- Sr3Se2S (space group P-3m1): r2SCAN+rVV10 root-mean-square displacement of Sr along one axis at 298 K 0.095 angstrom, root-mean-square displacement of Se along one axis at 298 K 0.094 angstrom, root-mean-square displacement of S along one axis at 298 K 0.096 angstrom
- α-Bi: r2SCAN+rVV10 ratio of absorption cross-section to particle volume for a small sphere suspended in water at wavelengths of 400 to 700 nm 6.8 μm²/μm³, ratio of absorption cross-section to particle volume for a small sphere suspended in water at wavelengths of 700 to 1350 nm 2.0 μm²/μm³
- Sc2VC2 (space group C2/c): r²SCAN EFG tensor eigenvalue V$_{zz}$ for V -4.93 ×10²¹ V/m², (V$_{xx}$ − V$_{yy}$)/V$_{zz}$ at the V site 0.79, V quadrupolar coupling constant C$_Q$ (absolute value) 6.20 MHz, highest zero-field quadrupole resonance frequency of the V nuclei 1.24 MHz, EFG tensor eigenvalue V$_{zz}$ for C 0.92 ×10²¹ V/m², (V$_{xx}$ − V$_{yy}$)/V$_{zz}$ at the C site 0.64
- KNa$_4$Cu$_3$F$_{12}$ (space group Im$\bar{3}$): r²SCAN average Bader charge of K 0.91 e, average Bader charge of Na 0.90 e, average Bader charge of Cu 1.43 e, average Bader charge of F -0.73 e
- ScRh$_2$Ge (space group Cmcm): r²SCAN R(450 nm) 43 %, R(550 nm) 47 %, R(633 nm) 51 %, R(650 nm) 51 %
- TaWO$_5$ (space group P2$_1$/c): r2SCAN+U theoretical density 8.90 g cm⁻³, formation energy ΔE$_{cp}$ relative to the most competing phases 35 meV/atom
- PmS$_2$ (space group P2$_1$/c): r²SCAN mean atomic volume 21.7 A^3/atom
- BaCa$_2$MgO (space group P4/mmm): r²SCAN K$_0$ 36 GPa
- CaMg$_2$(SO$_4$)$_3$(11$\bar{2}$0) surface (space group P6$_3$/m), outermost layer 2 O, subsurface 2 O, S and 2 S, from the bulk band edges: r²SCAN valence band maximum below the vacuum level 9.55 eV
- Nb$_2$CuCS$_2$ (space group P3m1), (11$\bar{2}$0)-plane biaxial strain: -1%: r2SCAN+SOC DOS within ~0.2 eV of E$_F$ 0.242 states/eV per atom, E(ε) − E(0) 3.008 meV/atom, average of the two in-plane principal stresses (tension taken as positive) -3.309 GPa
- CuPd(110)/B-terminated W$_2$B(001): r2SCAN+rVV10 work of separation 3.76 J m⁻², adhesion work (no more than twice the surface energy of the metal) 3.76 J m⁻², angle of contact 22 deg, interfacial distance 1.59 angstrom
- Sr$_2$GeAsSb (space group P$\bar{1}$): HSE06 (remark: doubtful: it includes the strain energy of another functional's geometry) ΔE$_f$ -0.83 eV per atom
- In3Ga3AlAs7 (space group R3m): r²SCAN lowest Γ-point phonon frequency excluding acoustic modes (imaginary reported as negative) 28.91 cm^-1
- C$_{12}$H$_8$S$_4$ (space group P$\bar{1}$): r2SCAN+rVV10 (remark: without LO-TO splitting) ω$_{max}$(Γ) 3183 cm^-1
- KPbIrH6 (space group P3m1): LDA ε$_∞$ (isotropic average) 5.659, long-wavelength refractive index n$_∞$ averaged over polarisation directions 2.379, signed birefringence (n$_ε$ − n$_ω$) -0.557
- Cs$_3$CuF$_6$ (space group P$\bar{1}$), at p = 6 GPa: SevenNet-l3i5 (machine-learned potential) (remark: doubtful) lowest Γ-point phonon frequency excluding acoustic modes (imaginary reported as negative) 65.53 cm^-1